Simulation summary

DFT-r2SCAN gives cubic PuOs2 [Fd-3m] an ωp of 2.87 eV, a r.m.s. Fermi speed of 1.70 ×10⁵ m/s, a λ × ρ0 of 12.4 ×10⁻¹⁶ Ω m² and a transport spin polarisation of -3 %.
DFT-r2SCAN predicts that monoclinic Bi2O2(SO4) [C2/c] has an rms displacement of O along the a axis at 298 K of 0.117 Å, a root mean square displacement (RMSD) of O along the crystallographic b axis at 298 K of 0.111 Å and a square root of the c-axis mean-square displacement (MSD) of O at 298 K of 0.101 Å.
DFT-r2SCAN gives tetragonal Ta4CuGe [P4/mcc] a magnitude of e²qQ/h at the Cu site of 5.39 MHz, a highest-frequency Cu NQR line of 2.69 MHz, a principal component of the electric field gradient at the germanium site of 11.9 ×10²¹ V/m², a quadrupole asymmetry parameter for germanium of 0.00, a magnitude of e²qQ/h at the Ge site of 56.3 MHz and a highest-frequency Ge NQR line of 9.38 MHz.
r²SCAN+U gives monoclinic K3UO4 [P2/c] an average electron effective mass of 15.00 m_e.
DFT-r2SCAN predicts that Ni3Cu2Ga [Cmmm] has an a-axis length of 3.674 Å, a cell length b of 10.90 Å and a c-axis lattice parameter of 3.346 Å.
r²SCAN+rVV10 gives CdSnSb2 [I-42d] (at 600 K) a lattice thermal conductivity κL in the a direction of 2.2 W/(m·K), a LTC along the b-axis of 2.2 W/(m·K) and a κph ∥ c of 2.3 W/(m·K).
DFT-r2SCAN gives orthorhombic Re2RhB [Cmcm] a crystal density of 16.55 g/cc, an E_compound − E_competing phases of 122 meV atom⁻¹, an E_coh per atom of 6.85 eV atom⁻¹ and a Fermi-level density of states of 0.63 per eV per atom.
DFT-r2SCAN predicts that Pt5GaSn [P4/mmm] has an average volume per atom of 16.4 A^3/atom.
DFT-r2SCAN gives Sc2ZrPd5 [Pbam] an ωp of 3.57 eV, a r.m.s. Fermi speed of 3.97 ×10⁵ m/s, a λ × ρ0 of 17.0 ×10⁻¹⁶ Ω m², a min. plasma freq. of 3.33 eV, a max. plasma freq. of 3.98 eV and a resistivity scaling figure of merit ρλ for the best axis of 13.8 ×10⁻¹⁶ Ω m².
DFT-HSE06 predicts that Cd3InCr8AsS15 [Pm] has a theoretical band gap of 1.40 eV.
DFT-HSE06 gives orthorhombic Y3VO6 [Cmc2_1] a theoretical minimum direct band gap of 3.06 eV, a crystal density of 5.15 g/cc and an E_compound − E_competing phases of 68 meV atom⁻¹.
r²SCAN+U+rVV10 gives trigonal TaVI6 [P-31m] an E_hull of 30 meV atom⁻¹, a crystal density of 5.72 g/cc and a ΔEf with SOC of -0.580 eV atom⁻¹.
DFT-r2SCAN gives a random alloy of W0.25Mo0.75 [Im-3m] a mean nearest-neighbour W–W distance of 2.74 Å, a mean W–Mo NN distance of 2.73 Å and a mean nearest-neighbour Mo–Mo distance of 2.73 Å.
DFT-r2SCAN gives trigonal Li2SrNiH8 [P-3m1] a theoretical minimum direct band gap of 2.26 eV.
DFT-r2SCAN predicts that tetragonal YScV2O8 [I-4m2] has an average second-order on-site IFC of Y atoms of 240 N/m, an average second-order on-site IFC of Sc atoms of 146 N/m, an average second-order on-site IFC of V atoms of 814 N/m and an average second-order on-site IFC of O atoms of 247 N/m.
WC gives FeTi2Ga2 [P4/mbm] a density of states within about 0.2 eV of the Fermi energy of 0.610 states/eV per atom, a spin polarisation near the Fermi level of 1.51 % and a largest atomic spin magnetic moment of 1.554 μ_B.
r²SCAN+rVV10 gives triclinic NaAuGa2Te4 [P1] a net magnetic moment μ of 0.00 μB per atom.
DFT-r2SCAN predicts that trigonal CsPu(AsO4)2 [P-3] has a net magnetic moment μ of 0.25 μB per atom.
DFT-r2SCAN gives Hf2ZrIrAg2Al3 [Amm2] an ωp of 3.04 eV, a r.m.s. Fermi speed of 3.34 ×10⁵ m/s, a λ × ρ0 of 19.3 ×10⁻¹⁶ Ω m², a min. plasma freq. of 2.70 eV, a max. plasma freq. of 3.62 eV and a resistivity scaling figure of merit ρλ for the best axis of 14.8 ×10⁻¹⁶ Ω m².
DFT-PBEsol gives trigonal RbNaAg2Se2 [P-3m1] an average volume per atom of 24.9 A^3/atom.
DFT-r2SCAN gives rhombohedral Ru3RhCo3 [R3m] a density of states within about 0.2 eV of the Fermi energy of 1.006 states/eV per atom, a spin polarisation near the Fermi level of -11.91 % and a largest atomic spin magnetic moment of 2.052 μ_B.
DFT-r2SCAN predicts that Tl5GaF8 [F-43m] has an energy separation between the two highest valence bands of 0.00 eV.
DFT-r2SCAN gives monoclinic V3NiP4 [Pm] a distance between the nearest vanadium and phosphorus atoms of 2.30 Å and a distance between the nearest nickel and phosphorus atoms of 2.32 Å.
r²SCAN with HSE06 band edges predicts that Si on V's site in InVO4 [Cmcm] (remark: further charges may be stable) has an E_ZPL (electron capture, initial charge 0) of 2.84 eV, a relaxation energy for electron capture in charge state 0 of 1.02 eV, an average vibrational quantum for electron capture by a centre of charge 0 of 69 meV, a lower bound on the electron–phonon coupling strength (Huang–Rhys S) for electron capture at defect charge 0 of 14.8, a classical CC-diagram barrier to nonradiative electron trapping by a defect of charge 0 of 0.82 eV and a luminescence peak if a centre of charge 0 captures an electron radiatively of 1.83 eV.
DFT-r2SCAN predicts that tetragonal Ba2CuO2F2 [I4/mmm] (external pressure of 2 GPa) has an average volume per atom of 15.6 A^3/atom.
DFT-r2SCAN gives trigonal Hf2Zr3N4 [P-3m1] a theoretical band gap of 0.00 eV.
DFT-r2SCAN predicts that cubic ZrTiCo4 [F-43m] has an interband ε2 at 3 eV of 21 and an interband ε2 at 5 eV of 7.8.
HSE06 + spin-orbit coupling gives holes in the valence band of trigonal CaMg2Sb2 [P-3m1] a thermoelectric power (TEP) at 300 K with doping of 1e+18 per cubic centimetre of 349 μV/K, a thermoelectric power (TEP) at 300 K with doping of 1e+19 per cubic centimetre of 175 μV/K and a thermoelectric power (TEP) at 300 K with doping of 1e+20 per cubic centimetre of 73 μV/K.
DFT-r2SCAN gives orthorhombic Pt3AuO6 [Cmmm] an ωp of 2.14 eV, a r.m.s. Fermi speed of 3.66 ×10⁵ m/s, a λ × ρ0 of 42.0 ×10⁻¹⁶ Ω m², a min. plasma freq. of 1.43 eV, a max. plasma freq. of 2.99 eV and a resistivity scaling figure of merit ρλ for the best axis of 22.7 ×10⁻¹⁶ Ω m².
r²SCAN with HSE06 band edges gives N on O's site in anhydrite (CaSO4) [Cmcm] (site 8g at 0.17 0.51 0.25) (remark: further charges may be stable) an E_ZPL (electron capture, initial charge 0) of 5.02 eV, a relaxation energy for electron capture in charge state 0 of 1.52 eV, an average vibrational quantum for electron capture by a centre of charge 0 of 91 meV, a lower bound on the electron–phonon coupling strength (Huang–Rhys S) for electron capture at defect charge 0 of 16.7, a classical CC-diagram barrier to nonradiative electron trapping by a defect of charge 0 of 2.00 eV and a luminescence peak if a centre of charge 0 captures an electron radiatively of 3.49 eV.
DFT-r2SCAN gives tetragonal Ga3PSb2 [I-4m2] (external pressure of 1.5 GPa) (remark: without LO-TO splitting) a highest optical phonon frequency at Γ of 331 cm⁻¹.
DFT-HSE06 gives the La_Zr–Y_Zr pair in tetragonal ZrSiO4 [I4_1/amd] an E_bind for (La_Zr–Y_Zr)⁰ from La_Zr⁰ + Y_Zr⁰ (energy cost of separating the pair) of 0.21 eV, an E_bind for (La_Zr–Y_Zr)⁻ from La_Zr⁰ + Y_Zr⁻ (energy cost of separating the pair) of 0.03 eV and an E_bind for (La_Zr–Y_Zr)²⁻ from La_Zr⁻ + Y_Zr⁻ (energy cost of separating the pair) of -0.29 eV.